Simulation summary

Rb₆Au₄BrCl (I4/mmm)
functional: r2SCAN+SOC
conventional cell volume (24 atoms): 813.8 Å³

Ca7PbNb8F48 (R3m)
functional: r2SCAN meta-GGA
conventional cell volume (hexagonal axes, Z = 3): 3650 Å³

Cu₂Ge (P4/nmm)
functional: DFT (PBE)
conventional cell volume (Z = 2): 84.85 Å³
volume per atom: 14.14 Å³

LaAuSTe (R-3m)
functional: vdW-DF-C09
conventional cell volume (hexagonal axes, Z = 6): 666.0 Å³
volume per atom: 27.75 Å³

AgCu₂GaS₄ (Pmn2₁)
functional: r2SCAN meta-GGA
conventional cell volume (Z = 2): 308.2 Å³

La₂Ir₃Al₉ (Cmcm)
functional: r2SCAN meta-GGA
conventional cell volume: 977.2 Å³
number of formula units Z: 4

Zn₂ZrTi₃O₁₀ (Cm)
functional: SevenNet-0 (machine-learned potential)
conventional cell volume (32 atoms): 395.8 Å³
volume per atom: 12.37 Å³

Zn₂MoO₄(TeO₃) (P2₁)
functional: r2SCANh
conventional cell volume (22 atoms): 310.4 Å³

FeRh₂O₅H (P-3m1)
functional: r2SCAN+rVV10
conventional cell volume: 179.1 Å³
number of formula units Z: 2

WMnRh₆ (P4/mmm)
functional: DFT (PBEsol)
conventional cell volume (8 atoms): 108.9 Å³
volume per atom: 13.61 Å³

KUO₃ (Pm-3m)
functional: HSE06 hybrid DFT
conventional cell volume (5 atoms): 78.90 Å³

PbAlSbO₆ (P-31c)
functional: r2SCAN meta-GGA
conventional cell volume (18 atoms): 204.3 Å³
volume per atom: 11.35 Å³

GeSi₂ (P3m1)
functional: PET-OMAD-S (machine-learned potential)
conventional cell volume (6 atoms): 124.8 Å³

CoNi₃GeSi₃ (R3)
functional: r2SCAN+rVV10
conventional cell volume (hexagonal axes, 24 atoms): 268.9 Å³

La₂MoO₆ (I4₁/acd)
functional: r2SCAN meta-GGA
conventional cell volume (Z = 8): 1081 Å³
volume per atom: 15.01 Å³

SmRh2Sn (Fm-3m)
functional: DFT (PBE)
conventional cell volume (16 atoms): 305.0 Å³